Compound	Space group	System	Method	Remark	Result	measured
C8H12N6NiO6	P21/c, No. 14	-	r2SCAN+rVV10	-	shortest O–H distance 0.98 Å; shortest C–H distance 1.08 Å; shortest C–O distance 1.25 Å; shortest C–N distance 1.32 Å; shortest Ni–N distance 2.04 Å	-
pseudobrookite magnesium dititanate	-	-	r2SCAN meta-GGA	-	slope of Eg(T) at 300 K from lattice expansion alone -0.03 meV/K; ΔEg from zero-point lattice expansion -16 meV; ΔEg(300 K) from thermal expansion (incl. zero-point) -19 meV	-
BaIr4S8	C2/m, No. 12	-	r2SCAN meta-GGA	-	bulk-to-shear modulus ratio 1.87; speed of sound (longitudinal) 5.02 km s⁻¹; transverse wave speed cT 2.80 km s⁻¹; average sound speed v_avg 3.12 km s⁻¹; Debye temperature 351 K; minimum lattice thermal conductivity κ_min 0.85 W m⁻¹ K⁻¹	-
Cd3Hg3Se5Te	C2/m	-	MACE-MPA-0 (machine-learned potential)	-	formation enthalpy -0.24 eV atom⁻¹	-
FeNi4Al5	P4/mmm, No. 123	-	r2SCAN meta-GGA	-	iron electric field gradient (Vzz) 0.56 ×10²¹ V/m²; quadrupole asymmetry parameter for iron 0.50	-
F-43m GaAs (111)A covered by R-3m KLuS2 (0001), lattice match 3	-	-	r2SCAN+rVV10 with HSE06 band edges	-	valence band offset (KLuS2 relative to GaAs) 0.621 eV; conduction band offset (KLuS2 relative to GaAs) 2.60 eV	-
Zr3PtSe8	P-3m1, No. 164	-	HSE06+D3(BJ)	-	lowest optical phonon frequency at Γ (imaginary shown as negative) 23.76 cm^-1	-
MnNiIr6	P4/mmm, No. 123	-	r2SCAN meta-GGA	-	manganese electric field gradient (Vzz) -0.10 ×10²¹ V/m²; quadrupole asymmetry parameter for manganese 0.00; Mn quadrupolar coupling magnitude 0.795 MHz; frequency of the uppermost Mn NQR line 0.238 MHz; nickel electric field gradient (Vzz) 0.33 ×10²¹ V/m²; quadrupole asymmetry parameter for nickel 0.00	-
RbBiF4	Pmmn, No. 59	-	r2SCAN shifted to the HSE06 gap	-	a-axis refractive index at 589 nm 1.64; refractive index at 589 nm for light polarized along b 1.64; refractive index nc at 589 nm 1.62	-
FeCoNi	I4mm, No. 107	-	r2SCAN meta-GGA	elastically unstable	C11 401 GPa; C12 71.8 GPa; C13 147 GPa; C33 304 GPa; C44 75.1 GPa; C66 -14.8 GPa	-
LiScO2 (lithium scandium oxide)	I41/amd, No. 141	-	HSE06 hybrid DFT	-	theoretical energy band gap 5.75 eV	-
ZrPtAg	I4mm, No. 107	-	r2SCAN meta-GGA	-	ε1 at 633 nm 9.7; imaginary part of the relative permittivity at 633 nm 20	-
Fe3Al (triiron aluminide)	P4/mmm, No. 123	Mo incorporated on the Fe sublattice (next to 4 Al and 10 Fe), 1/24 substitution	GGA-PBEsol	-	a 2.847 Å; lattice constant c 5.587 Å; average distance from the dopant site to its 14 nearest neighbors 2.647 Å; atomic volume change ΔΩ/Ω0 -1.984 %	-
SrTl2MoWO8	R3m, No. 160	-	GAM	doubtful: it includes the strain energy of another functional's geometry	formation enthalpy -1.83 eV atom⁻¹	-
Fe6CoAl	P4/mmm, No. 123	-	r2SCAN + SOC	-	mL(Co) with spins along the c direction 0.066 Bohr magnetons; m_orb(Co) for M ∥ a 0.070 Bohr magnetons	-
(0001) ScZr2NbFe8 surface	R3m, No. 160	-	r2SCAN+rVV10	-	surface energy γ 2.57 J m⁻²	-
CrMoAs4	P-6m2, No. 187	(1+1) SL	GGA-PBEsol	-	cell volume per atom 17.7 Å3/atom	-
MnWO4(SeO3)	P-3, No. 147	-	r2SCAN+U+rVV10	-	formation enthalpy -1.62 eV atom⁻¹	-
Hf5MoNi4	P4/mmm, No. 123	-	SevenNet-l3i5 (machine-learned potential)	-	formation enthalpy -0.41 eV atom⁻¹	-
C10H10N4O	Cc, No. 9	-	r2SCAN+rVV10	-	formation enthalpy 0.00 eV atom⁻¹	-
Fr2KH3	Immm	-	r2SCAN+rVV10	-	energy above the convex hull 23 meV/atom; ρ 4.62 g/cm3; formation energy with SOC -0.235 eV atom⁻¹	-
Sr2CuF6	Cmce	-	r2SCAN meta-GGA	-	strontium electric field gradient (Vzz) 1.35 ×10²¹ V/m²; quadrupole asymmetry parameter for strontium 0.93; Sr quadrupolar coupling magnitude 9.97 MHz; frequency of the uppermost Sr NQR line 1.54 MHz; copper electric field gradient (Vzz) -12.4 ×10²¹ V/m²; quadrupole asymmetry parameter for copper 0.03	-
Rb3Sc2CrS6	C2/m	-	r2SCAN meta-GGA	-	DOS-weighted average of E − E_VBM over occupied S 3p states -1.93 eV	-
PtN2	Pa-3	+2.4% biaxial strain in the (001) plane	GGA-PBEsol	doubtful	one-third of the trace of the high-frequency dielectric tensor 21.84; long-wavelength refractive index n∞ averaged over polarisation directions 4.674	-
AgPd2(PO4)2	Fddd, No. 70	-	r2SCAN meta-GGA	-	Ag 4d projected DOS at the Fermi level (states/eV per Ag atom) 1.87; Pd 4d projected DOS at the Fermi level (states/eV per Pd atom) 0.59; P 3p projected DOS at the Fermi level (states/eV per P atom) 0.013; O 2p projected DOS at the Fermi level (states/eV per O atom) 0.19	-
Fe5Be5GaSi4	I4, No. 79	-	r2SCAN meta-GGA	-	bulk modulus B0 206 GPa	-
Ba5Ta4O15	P-3m1, No. 164	biaxially strained by +3% in the (0001) plane	GGA-PBEsol	-	total (electronic + ionic) dielectric constant 94.7	unstrained Ba5Ta4O15 (P-3m1): static permittivity = 30 (ceramic, at microwave frequencies)
CaZn6Ga6	Immm, No. 71	-	r2SCAN meta-GGA	-	modulus of rigidity (G) 16.0 GPa; E-modulus 44.5 GPa; Poisson's ratio ν 0.39; ρ 6.49 g/cm3; modulus of hydrostatic compression 68.7 GPa; universal anisotropy factor AU 0.49	-
Zn4SnSiO8	P3m1, No. 156	-	optPBE-vdW	-	me* 0.26 m_0	-
HgTe (mercuric telluride)	F-43m, No. 216	biaxially strained by -2.4% in the (001) plane	PET-MAD-S 1.6+D3(BJ) (machine-learned potential)	-	lowest optical phonon frequency at Γ (imaginary shown as negative) 106.8 cm^-1; Tr(κL)/3 at 300 K 1.179 W m⁻¹ K⁻¹; lattice thermal conductivity perpendicular to the c axis at 300 K 1.137 W m⁻¹ K⁻¹; phonon thermal conductivity along the c-axis at 300 K 1.264 W m⁻¹ K⁻¹; isotropic average of the lattice thermal conductivity tensor at 300 K in the absence of isotopic disorder 1.183 W m⁻¹ K⁻¹	HgTe (F-43m): thermal conductivity = 2 W/(m K) (298 K, undoped); unstrained HgTe (F-43m): thermal conductivity = 0.02 W/(cm K); unstrained HgTe (sphalerite, F-43m): thermal conductivity = 2 W/(m K) (300 K)
ZrAgAl	P-6m2, No. 187	-	r2SCAN meta-GGA	-	formation enthalpy -0.33 eV atom⁻¹	-
PdPtS4	C2/m	-	r2SCAN+rVV10	-	single-layer ionization energy (IE) 6.64 eV; E_vac − E_CBM (monolayer) 5.30 eV; vertical distance between the top and bottom atoms of a layer 2.51 Å; layer strain upon isolation from the bulk -0.2 %; basal spacing of the crystal 5.52 Å; shortest interlayer contact 3.63 Å	-